First-principles data

formula; space group; method; remark; result; expt.
Mo4Y2BaO16; No. 15; r2SCAN shifted to the HSE06 gap; -; "refractive index at 589 nm (along b) 2.12; refractive index at 589 nm (at 42° from a) 2.13; refractive index at 589 nm (at 44° from c) 2.14"; -
SnAu5; No. 12; GGA-PBEsol; doubtful; refractive index at 589 nm 1.567; -
TaSbO4; Cmc21; r2SCAN shifted to the HSE06 gap; -; "refractive index at 589 nm (along a) 2.25; refractive index at 589 nm (along b) 2.28; refractive index at 589 nm (along c) 2.28"; TaSbO4 (stibiotantalite, Pna21): refractive index = 2.404 (at 589 nm, middle principal value), refractive index = 2.46 (single crystal, at 589 nm, greatest principal value)
AlOF; P41212; r2SCAN shifted to the HSE06 gap; -; "refractive index at 589 nm (across c) 1.53; refractive index at 589 nm (along c) 1.55"; -